DFT results

HfCoCuIn in F4̄3m was studied in r2SCAN with spin–orbit coupling, where its magnetocrystalline energy equals -0.18 meV per magnetic atom.
Within r2SCAN with spin–orbit coupling, MnZrF₆ in C2/m is found to have a magnetocrystalline energy of 0.0093 meV per magnetic atom and a magnetization due to electron spin of 0.53 T.